Computed values

Tl2GeS3 (P-1), p-type carriers | HSE06 + SOC | (PF/τ)_max (300 K): 12 ×10¹⁰ W/(m K² s) | (PF/τ)_max (600 K): 30 ×10¹⁰ W/(m K² s) | (PF/τ)_max (900 K): 45 ×10¹⁰ W/(m K² s)
film of NiBi2 on AlN(000-1) | r²SCAN | interfacial energy σ: 2.15 J/m2
La2PdAu4Ga3 (P-4m2) | r²SCAN | ħω_p: 4.54 eV | √⟨v_F²⟩: 5.33 ×10⁵ m/s | ρ_0λ product: 14.0 ×10⁻¹⁶ Ω m² | ω_p,min: 3.21 eV | largest principal value of ω_p: 5.08 eV | resistivity × MFP along the best axis: 11.3 ×10⁻¹⁶ Ω m²
ThAuSi (P-6m2), single antimony impurity atom | r²SCAN (remark: it replaces Si; with a chemical potential of -1.19 eV for the replaced atom) | heat of solution ΔH_sol from the pure element: -1.00 eV
Y4Rh7Ge6 (Im-3m) | the RPA on formation and cohesion (on r2SCAN's orbitals) | formation energy E_f at the RPA level: -1.02 eV per atom | RPA atomization energy per atom: 5.72 eV per atom
Cs2NaMo3F12 (R-3m) | r2SCAN+U | E_above_hull: 20 meV per atom | crystallographic density D_x: 4.07 g/cm^3
lithium ditungstate (P-1), mobile electrons | r2SCAN + SOC (remark: The electrons are so heavy that they may hop rather than move in bands, which the calculation assumes) | thermopower at 900 K for a doping level of 1e+18 cm⁻³: -786 μV K⁻¹ | thermopower at 900 K for a doping level of 1e+19 cm⁻³: -588 μV K⁻¹ | thermopower at 900 K for a doping level of 1e+20 cm⁻³: -389 μV K⁻¹ | thermopower at 900 K for a doping level of 1e+21 cm⁻³: -188 μV K⁻¹
Sc4Sb2PS (Cmmm) | PBEsol | aggregate compressional wave velocity V_P: 5.581 km/s | speed of sound (shear waves, polycrystal): 3.204 km/s | Debye temperature derived from elastic moduli: 382.2 K
LaMgPdCu (R3m) | r²SCAN | bulk modulus K: 66 GPa
C10H8ClNO (P-1) | r2SCAN+rVV10 shifted to the HSE06 gap | principal refractive index at 589 nm (18° from b): 1.58 | refractive index for 589 nm light polarised at an angle of 21° to the a-axis: 1.98 | index of refraction at 589 nm for light polarized 32° from the c-axis: 2.30
Ba2Ag4Zn3Sn (P-4m2) | r²SCAN | n(Ba 5p) per atom summed over filled states: 6.0 | mean energy of the filled barium 5p states measured from the Fermi level: -13.85 eV | n(Ag 4d) per atom summed over filled states: 9.9 | mean energy of the filled silver 4d states measured from the Fermi level: -5.07 eV | n(Zn 3d) per atom summed over filled states: 10 | mean energy of the filled zinc 3d states measured from the Fermi level: -7.46 eV
IrTaO4 (I4_1md) | r2SCANh | electronic dielectric constant: 6.73 | lowest zone-center optical phonon frequency: 116 1/cm | maximum zone-center phonon frequency with LO-TO splitting: 860 1/cm
NaTlO (Pmmn) | r2SCAN+rVV10 | E_above_hull: 28 meV per atom | cohesion energy: 3.18 eV per atom | crystallographic density D_x: 6.94 g/cm^3 | formation energy with SOC: -1.041 eV per atom
orthorhombic PdSe2(001) grown on cubic CoCr2O4(100) | r2SCAN+rVV10 | minimum atom–atom distance between film and substrate: 2.64 Å | interface dipole: -0.50 eV
CaNi4GeP2 (P4/mmm) | r²SCAN (remark: metallic, and in good metals electrons carry most of the heat) | Wiedemann–Franz estimate of κ_e at T = 300 K: 35 W/(m·K) | B/G: 2.32 | speed of sound (longitudinal): 5.95 km/s | sound velocity v_T (shear mode): 3.11 km/s | average sound speed v_avg: 3.48 km/s | Debye temperature: 433 K | κ_ph,min: 1.2 W/(m·K)
La2PdAl6Si4 (R-3m) | r²SCAN | V_zz(La): 0.82 ×10²¹ V/m² | lanthanum electric field gradient (EFG) asymmetry parameter: 0.00 | La quadrupolar coupling constant C_Q (absolute value): 4.09 MHz | La NQR frequency ν_NQR (highest line): 0.876 MHz